Computed values

GaAl3As2PBi (space group Cm); r²SCAN; V/N 24 Å³/atom